Calculated properties

Au2TeS (Cmc2_1) | DFT-r2SCAN (remark: doubtful: it relaxed to a cell whose proportions differ from the given one's by over 8%) | unit cell volume: 407.2 Å³ | number of formula units Z: 4 | volume per atom: 25.45 Å³
Li3CuBeS3 (Cm) | DFT-r2SCAN | unit cell volume: 245.6 Å³ | number of atoms in the cell: 16
CoNi (R-3m) | MEAM (force field) | unit-cell volume (hexagonal axes, 6 atoms): 65.99 Å³
CrO5P (P4/n) | r2SCAN+U+rVV10 | unit-cell volume: 152.5 Å³ | number of formula units Z: 2
BaCaW2O8 (I-4) | DFT-PBEsol | unit cell volume: 352.4 Å³ | number of formula units Z: 2
Cd3GeN (Pm-3m) | DFT-PBEsol | volume of the conventional unit cell (5 atoms): 93.38 Å³ | volume per atom: 18.68 Å³
Li5ON (P6_3/mmc) | DFT-PBE | unit-cell volume: 120.1 Å³ | number of formula units Z: 2
NiLaCa2Sr (P4/mmm) | HISS | unit-cell volume: 186.6 Å³ | number of atoms in the cell: 5
In2Ag2SeS3 (C2) | SevenNet-0 (machine-learned potential) | volume of the unit cell: 419.7 Å³ | number of formula units Z: 2 | volume per atom: 26.23 Å³
1T-titanium disulphide | r2SCAN+D3(BJ) | unit cell volume (Z = 1): 57.13 Å³
TlInP2 (R3m) | DFT-r2SCAN | cell volume (hexagonal axes): 319.4 Å³ | number of atoms in the cell: 12
Ag10In6Ga (P-31m) | DFT-r2SCAN | unit cell volume: 336.6 Å³ | number of formula units Z: 1 | volume per atom: 19.80 Å³
cubic double perovskite strontium zinc tungstate | PET-OMat-S (machine-learned potential) | unit-cell volume: 525.0 Å³ | number of formula units Z: 4
TaNaK2O8 (I-42m) | MACE-MPA-0+D3(BJ) (machine-learned potential) (remark: doubtful: it relaxed to a cell whose proportions differ from the given one's by over 8%) | unit cell volume: 362.9 Å³ | number of formula units Z: 2
La3Ir2Cu (Pnma) | DFT-r2SCAN | conventional cell volume: 589.9 Å³ | number of atoms in the cell: 24
ordered Si0.75Sn0.25 (Fm-3m) | DFT-PBEsol | cell volume V (16 atoms): 281.0 Å³
RuCeGeSi (P2_1/m) | DFT-r2SCAN | cell volume V: 153.0 Å³ | number of formula units Z: 2
Pt8Zr (I4/mmm) | EAM (force field) | conventional cell volume (18 atoms): 287.7 Å³ | volume per atom: 15.98 Å³
SnZn2Sc2 (Cmmm) | vdW-DF3-opt1 | unit cell volume: 185.2 Å³ | number of formula units Z: 2
Ti2Sc2O7 (Fd-3m) | DFT-r2SCAN | unit cell volume (88 atoms): 946.4 Å³ | volume per atom: 10.76 Å³
BiIn2SbTe4 (C2/m) | DFT-PBEsol | unit cell volume: 502.9 Å³ | number of formula units Z: 2
Ti2NbMo5 (I4/mmm) | DFT-PBEsol | unit cell volume: 247.3 Å³ | number of atoms in the cell: 16
Cu2InSnS4 (I-42m) | DFT-r2SCAN | unit cell volume: 353.1 Å³ | number of atoms in the cell: 16
CuAgSF6 (P1) | r2SCAN+rVV10 | unit cell volume (Z = 8): 961.2 Å³
NiBaAs (P2_13) | DFT-r2SCAN | unit cell volume (Z = 4): 279.0 Å³
Ga3ScO3 (C2/m) | DFT-r2SCAN | cell volume V: 1984 Å³ | number of atoms in the cell: 140
AlWNb (Cmcm) | r2SCAN+SOC | cell volume: 195.6 Å³ | number of atoms in the cell: 12
MoNb2CN2 (P-6m2) | DFT-PBE | unit-cell volume (6 atoms): 65.05 Å³ | volume per atom: 10.84 Å³
CuAgO3 (Cc) | DFT-r2SCAN | cell volume (20 atoms): 224.4 Å³ | volume per atom: 11.22 Å³
RuCrCl3Br3 (R3) | rev-vdW-DF2 | unit cell volume (hexagonal axes, 24 atoms): 570.8 Å³
W2S3Se (P2_1/m) | GFN1-xTB (tight binding) | conventional cell volume: 210.0 Å³ | number of formula units Z: 2
ordered Ge0.5Si0.5O2 (Cmmm) | MACE-MPA-0 (machine-learned potential) | volume of the unit cell (12 atoms): 106.4 Å³ | volume per atom: 8.871 Å³